We ran r²SCAN+U on manganese(IV) selenite (space group P2₁/c) (at 600 K) and found that its lattice thermal conductivity κL is 5.4 W/(m·K), its phonon thermal conductivity of the isotopically pure crystal is 5.4 W/(m·K), its κL at 100 nm grain size is 3.9 W/(m·K), its lattice thermal diffusivity αL is 2.0 mm²/s, its constant-volume volumetric heat capacity ρc_v is 2.69 MJ/(m³ K) and its anharmonic phonon line width in % of frequency (heat-capacity-weighted average) is 2.6.
We ran r2SCAN meta-GGA on cristobalite-type phosphorus oxynitride (space group I2₁2₁2₁) (at 300 K) and found that its lattice thermal conductivity κL is 56 W/(m·K), its phonon thermal conductivity of the isotopically pure crystal is 56 W/(m·K), its κL at 100 nm grain size is 31 W/(m·K), its lattice thermal diffusivity αL is 31 mm²/s, its constant-volume volumetric heat capacity ρc_v is 1.83 MJ/(m³ K) and its anharmonic phonon line width in % of frequency (heat-capacity-weighted average) is 0.64.
We ran r²SCAN+rVV10 on AgAlGeTe₄ (space group I4̄) (at 600 K) and found that its phonon thermal conductivity along the a axis is 1.2 W/(m·K), its lattice thermal conductivity along [010] is 1.2 W/(m·K) and its c-axis phonon thermal conductivity kph is 1.2 W/(m·K).
When La₂GeI₂ (space group R3̄m) (at 300 K) is calculated with r²SCAN+rVV10, the phonon thermal conductivity along the a axis is 4.6 W/(m·K), the lattice thermal conductivity along [010] is 4.6 W/(m·K) and the c-axis phonon thermal conductivity kph is 0.81 W/(m·K).
We ran r2SCAN meta-GGA on CaRh₂O₄ (space group Fd3̄m) (at 600 K) and found that its lattice thermal conductivity κL is 9.3 W/(m·K), its phonon thermal conductivity of the isotopically pure crystal is 9.4 W/(m·K), its κL at 100 nm grain size is 6.3 W/(m·K), its lattice thermal diffusivity αL is 3.0 mm²/s, its constant-volume volumetric heat capacity ρc_v is 3.08 MJ/(m³ K) and its anharmonic phonon line width in % of frequency (heat-capacity-weighted average) is 1.7.
We ran r2SCAN meta-GGA on Sr₃YIrO₆ (space group R3̄c) (at 600 K) and found that its phonon thermal conductivity along the a axis is 2.3 W/(m·K), its lattice thermal conductivity along [010] is 2.3 W/(m·K) and its c-axis phonon thermal conductivity kph is 3.9 W/(m·K).
We ran r2SCAN meta-GGA on La₄FeOS₆ (space group Cm) (at 300 K) and found that its phonon thermal conductivity along the a axis is 0.72 W/(m·K), its lattice thermal conductivity along [010] is 0.68 W/(m·K) and its c-axis phonon thermal conductivity kph is 0.91 W/(m·K).
We ran r²SCAN+rVV10 on In₃AsSe₃ (space group Cm) (at 600 K) and found that its lattice thermal conductivity κL is 0.97 W/(m·K), its phonon thermal conductivity of the isotopically pure crystal is 0.98 W/(m·K), its κL at 100 nm grain size is 0.81 W/(m·K), its lattice thermal diffusivity αL is 0.69 mm²/s, its constant-volume volumetric heat capacity ρc_v is 1.40 MJ/(m³ K) and its anharmonic phonon line width in % of frequency (heat-capacity-weighted average) is 5.9.
When erbium selenite (space group P1̄) (at 300 K) is calculated with r2SCAN meta-GGA, the lattice thermal conductivity κL is 2.0 W/(m·K), the phonon thermal conductivity of the isotopically pure crystal is 2.1 W/(m·K), the κL at 100 nm grain size is 1.6 W/(m·K), the lattice thermal diffusivity αL is 0.96 mm²/s, the constant-volume volumetric heat capacity ρc_v is 2.14 MJ/(m³ K) and the anharmonic phonon line width in % of frequency (heat-capacity-weighted average) is 3.4.
When magnesium sulphide (space group P6₃mc) (at 300 K) is calculated with r2SCAN meta-GGA, the phonon thermal conductivity along the a axis is 32 W/(m·K), the lattice thermal conductivity along [010] is 32 W/(m·K) and the c-axis phonon thermal conductivity kph is 23 W/(m·K).
When indium(III) arsenate (space group I4₁/amd) (at 300 K) is calculated with r2SCAN meta-GGA, the phonon thermal conductivity along the a axis is 5.8 W/(m·K), the lattice thermal conductivity along [010] is 5.8 W/(m·K) and the c-axis phonon thermal conductivity kph is 7.2 W/(m·K).
We ran r2SCAN meta-GGA on BaAs₂O₆ (space group P6₃/mcm) (at 300 K) and found that its lattice thermal conductivity κL is 13 W/(m·K), its phonon thermal conductivity of the isotopically pure crystal is 13 W/(m·K), its κL at 100 nm grain size is 8.5 W/(m·K), its lattice thermal diffusivity αL is 5.9 mm²/s, its constant-volume volumetric heat capacity ρc_v is 2.18 MJ/(m³ K) and its anharmonic phonon line width in % of frequency (heat-capacity-weighted average) is 0.95.